r2SCAN run on Ca2ZnAsP [Cmc21] finished: shear modulus = 34.6 GPa, Young's modulus = 85.6 GPa, Poisson ratio = 0.24, density = 3.67 g/cm³, hydrostatic bulk modulus = 52.0 GPa, universal anisotropy index = 0.68